Computed values

Na3PmEr2S6 (C2/m) by r2SCAN shifted to the HSE06 gap => refractive index extrapolated to infinite wavelength 2.22, high-frequency relative permittivity 4.92, RI at 589 nm 2.32, long-wavelength birefringence 0.117, double refraction for 589 nm light 0.145, Abbe value 15
Ra3Zr2S7 (I4/mmm) by r2SCAN+rVV10 shifted to the HSE06 gap => refractive index extrapolated to infinite wavelength 2.61, high-frequency relative permittivity 6.83, RI at 589 nm 3.06, long-wavelength birefringence 0.028, double refraction for 589 nm light 0.131, optical absorption edge at 1 μm⁻¹ (direct transitions only) 1.65 eV
Li3Mg2AuO6 (C2/m) by r2SCAN shifted to the HSE06 gap => refractive index extrapolated to infinite wavelength 2.15, high-frequency relative permittivity 4.62, RI at 589 nm 2.25, long-wavelength birefringence 0.101, double refraction for 589 nm light 0.123, Abbe value 15
CsTlZnF4 (P21/m) by r2SCAN shifted to the HSE06 gap => refractive index extrapolated to infinite wavelength 1.66, high-frequency relative permittivity 2.75, RI at 589 nm 1.69, long-wavelength birefringence 0.037, double refraction for 589 nm light 0.050, Abbe value 31
NaLiYb2F8 (Cmcm) by r2SCAN shifted to the HSE06 gap => refractive index extrapolated to infinite wavelength 1.42, high-frequency relative permittivity 2.03, RI at 589 nm 1.43, long-wavelength birefringence 0.004, double refraction for 589 nm light 0.004, Abbe value 160
ZnN4H8Cl2 (C2/m) by r2SCAN+rVV10 shifted to the HSE06 gap => refractive index extrapolated to infinite wavelength 1.72, high-frequency relative permittivity 2.97, RI at 589 nm 1.74, long-wavelength birefringence 0.080, double refraction for 589 nm light 0.084, Abbe value 55
Na4Y3MoO8 (R-3m) by r2SCAN+U shifted to the HSE06 gap => refractive index extrapolated to infinite wavelength 1.93, high-frequency relative permittivity 3.73, RI at 589 nm 1.98, long-wavelength birefringence 0.112, double refraction for 589 nm light 0.126, Abbe value 26
Rb3Co2PaO6 (C2/m) by r2SCAN+U shifted to the HSE06 gap => refractive index extrapolated to infinite wavelength 1.92, high-frequency relative permittivity 3.70, RI at 589 nm 1.96, long-wavelength birefringence 0.079, double refraction for 589 nm light 0.088, Abbe value 35
LiBaLaTeO6 (F-43m) by r2SCAN shifted to the HSE06 gap => refractive index extrapolated to infinite wavelength 1.95, high-frequency relative permittivity 3.82, RI at 589 nm 1.98, Abbe value 45, optical absorption edge at 1 μm⁻¹ (direct transitions only) 5.47 eV, theoretical excess of the optical onset over the energy gap 0.13 eV
C8H14O2N2 (P-1) by r2SCAN+rVV10 shifted to the HSE06 gap => refractive index extrapolated to infinite wavelength 1.61, high-frequency relative permittivity 2.61, RI at 589 nm 1.63, long-wavelength birefringence 0.192, double refraction for 589 nm light 0.206, Abbe value 57
MnPdBr6 (C2/m) by r2SCAN+U+rVV10 shifted to the HSE06 gap => refractive index extrapolated to infinite wavelength 3.03, high-frequency relative permittivity 9.17, RI at 589 nm 3.34, long-wavelength birefringence 0.708, double refraction for 589 nm light 1.035, optical absorption edge at 1 μm⁻¹ (direct transitions only) 1.18 eV
SiP (R-3m) by r2SCAN+rVV10 shifted to the HSE06 gap => refractive index extrapolated to infinite wavelength 3.02, high-frequency relative permittivity 9.09, RI at 589 nm 3.32, long-wavelength birefringence 0.216, double refraction for 589 nm light 0.212, optical absorption edge at 1 μm⁻¹ (direct transitions only) 2.72 eV
Fr2YbI4 (I4/mmm) by r2SCAN shifted to the HSE06 gap + SOC => refractive index extrapolated to infinite wavelength 1.78, high-frequency relative permittivity 3.17, RI at 589 nm 1.85, long-wavelength birefringence 0.025, double refraction for 589 nm light 0.058, optical absorption edge at 1 μm⁻¹ (direct transitions only) 2.50 eV
KPuVO5 (C2/c) by r2SCAN shifted to the HSE06 gap => refractive index extrapolated to infinite wavelength 2.00, high-frequency relative permittivity 3.98, RI at 589 nm 2.08, long-wavelength birefringence 0.253, double refraction for 589 nm light 0.346, optical absorption edge at 1 μm⁻¹ (direct transitions only) 3.08 eV
MgHfTeO6 (P-31c) by r2SCAN shifted to the HSE06 gap => refractive index extrapolated to infinite wavelength 1.90, high-frequency relative permittivity 3.60, RI at 589 nm 1.93, long-wavelength birefringence 0.122, double refraction for 589 nm light 0.130, Abbe value 43
Ba3U2NpO9 (C2/m) by r2SCAN+U shifted to the HSE06 gap => refractive index extrapolated to infinite wavelength 2.09, high-frequency relative permittivity 4.35, RI at 589 nm 2.19, long-wavelength birefringence 0.035, double refraction for 589 nm light 0.100, optical absorption edge at 1 μm⁻¹ (direct transitions only) 2.34 eV